First-principles data

Ba2VF6 (I4/mmm); r²SCAN+U; magnetization M 0.00 μB per atom
double perovskite Sr2VMoO6; HSE06; magnetization M 0.00 μB per atom
trigonal F6 Ge1 Rb2 (#164); HSE06; magnetization M 0.00 μB per atom
tetragonal Ag1 Br2 Cs1 (#129); r²SCAN+rVV10; magnetization M 0.00 μB per atom
tetragonal Pt3 Ti2 (#88); PBE; magnetization M 0.00 μB per atom
tetragonal B2 Ir1 V2 (#127); PBEsol; magnetization M 0.00 μB per atom
tetragonal Ba1 Nb2 O6 Ti2 (#123); r²SCAN+rVV10; magnetization M 0.00 μB per atom
LiP5 (Cmc21); r²SCAN; magnetization M 0.00 μB per atom
tetragonal Al1 Hf1 Zr2 (#123); r²SCAN; magnetization M 0.00 μB per atom
tetragonal As1 F1 Ni2 O4 (#141); PBE+U; magnetization M 0.00 μB per atom
monoclinic Au1 Bi6 Pt2 (#8); r²SCAN+rVV10; magnetization M 0.00 μB per atom
MgNi11 (P-3m1); r²SCAN; magnetization M 0.60 μB per atom